Calculated properties

Q: What does r2SCAN give for Ti2Nb4C3Sb3 (space group C2/c)?
A: The ΔE_hull is 30 meV per atom, the E_coh is 6.06 eV atom⁻¹, the density of states at the Fermi energy is 0.32 per eV per atom, the γ_bare is 9.0 mJ/(mol K²), the crystal density is 7.68 g/cm^3 and the DFT+SOC formation energy is -0.600 eV atom⁻¹.

Task: estimate the r2SCAN result for LaCuAuGe2 (space group I-4m2).
Answer: ΔE_hull 3 meV per atom, E_coh 4.42 eV atom⁻¹, density of states at the Fermi energy 0.26 per eV per atom, γ_bare 3.05 mJ/(mol K²), crystal density 9.26 g/cm^3 and DFT+SOC formation energy -0.630 eV atom⁻¹

Q: What does r2SCAN give for B2 TiRe?
A: The ΔE_hull is 49 meV per atom, the E_coh is 6.54 eV atom⁻¹, the density of states at the Fermi energy is 0.71 per eV per atom, the γ_bare is 3.34 mJ/(mol K²), the crystal density is 13 g/cm^3 and the DFT+SOC formation energy is -0.411 eV atom⁻¹.

Task: estimate the r2SCAN result for Hf2Ta4C3P3 (space group C2/c).
Answer: ΔE_hull 14 meV per atom, E_coh 7.46 eV atom⁻¹, density of states at the Fermi energy 0.23 per eV per atom, γ_bare 6.5 mJ/(mol K²), crystal density 12.02 g/cm^3 and DFT+SOC formation energy -0.996 eV atom⁻¹

Q: What does r2SCAN give for Ta3Cr2Ru (space group P4/mmm)?
A: The ΔE_hull is 39 meV per atom, the E_coh is 6.36 eV atom⁻¹, the density of states at the Fermi energy is 0.44 per eV per atom, the γ_bare is 6.18 mJ/(mol K²), the crystal density is 13.77 g/cm^3 and the DFT+SOC formation energy is -0.180 eV atom⁻¹.

Q: What does r2SCAN give for Ti3VC2 (space group Imma)?
A: The ΔE_hull is 66 meV per atom, the E_coh is 6.35 eV atom⁻¹, the density of states at the Fermi energy is 0.49 per eV per atom, the γ_bare is 6.90 mJ/(mol K²) and the crystal density is 4.81 g/cm^3.

Q: What does r2SCAN give for Zn2Al7 (space group P-31m)?
A: The ΔE_hull is 27 meV per atom, the E_coh is 3.09 eV atom⁻¹, the density of states at the Fermi energy is 0.35 per eV per atom, the γ_bare is 7.47 mJ/(mol K²) and the crystal density is 3.76 g/cm^3.

Task: estimate the r2SCAN result for VMn2Zn (space group P4/mmm).
Answer: ΔE_hull 90 meV per atom, E_coh 3.31 eV atom⁻¹, density of states at the Fermi energy 0.60 per eV per atom, γ_bare 5.64 mJ/(mol K²) and crystal density 6.84 g/cm^3

Q: What does r2SCAN give for La4Rh3Pd (space group Pmm2)?
A: The ΔE_hull is 23 meV per atom, the E_coh is 5.32 eV atom⁻¹, the density of states at the Fermi energy is 0.40 per eV per atom, the γ_bare is 7.52 mJ/(mol K²) and the crystal density is 8.38 g/cm^3.

Task: estimate the r2SCAN result for Ba8Sr2Ga (space group C2/m).
Answer: ΔE_hull 55 meV per atom, E_coh 2.12 eV atom⁻¹, density of states at the Fermi energy 0.85 per eV per atom, γ_bare 22.0 mJ/(mol K²) and crystal density 3.50 g/cm^3

Q: What does r2SCAN give for Sc2Cr4Ge3C3 (space group C2/c)?
A: The ΔE_hull is 0.0 meV per atom, the E_coh is 5.06 eV atom⁻¹, the density of states at the Fermi energy is 0.29 per eV per atom, the γ_bare is 8.0 mJ/(mol K²) and the crystal density is 5.95 g/cm^3.

Task: estimate the r2SCAN+rVV10 result for Y6RuBi2 (space group P-62m).
Answer: ΔE_hull 7 meV per atom, E_coh 4.86 eV atom⁻¹, density of states at the Fermi energy 0.60 per eV per atom, γ_bare 12.69 mJ/(mol K²), crystal density 6.94 g/cm^3 and DFT+SOC formation energy -0.638 eV atom⁻¹

Task: estimate the r2SCAN result for Sc4CSeS2 (space group P2/m).
Answer: ΔE_hull 50 meV per atom, E_coh 5.77 eV atom⁻¹, density of states at the Fermi energy 0.33 per eV per atom, γ_bare 6.16 mJ/(mol K²) and crystal density 4.04 g/cm^3

Q: What does r2SCAN give for Nb2Ge (space group I4/mcm)?
A: The ΔE_hull is 85 meV per atom, the E_coh is 6.01 eV atom⁻¹, the density of states at the Fermi energy is 0.62 per eV per atom, the γ_bare is 4.38 mJ/(mol K²) and the crystal density is 8.40 g/cm^3.

Task: estimate the r2SCAN result for Hf5S8 (space group R-3m).
Answer: ΔE_hull 0.0 meV per atom, E_coh 6.04 eV atom⁻¹, density of states at the Fermi energy 0.31 per eV per atom, γ_bare 9.5 mJ/(mol K²), crystal density 7.20 g/cm^3 and DFT+SOC formation energy -1.772 eV atom⁻¹

Task: estimate the r2SCAN result for Ir2B (space group P63/mmc).
Answer: ΔE_hull 47 meV per atom, E_coh 6.97 eV atom⁻¹, density of states at the Fermi energy 0.60 per eV per atom, γ_bare 4.26 mJ/(mol K²), crystal density 18.48 g/cm^3 and DFT+SOC formation energy -0.143 eV atom⁻¹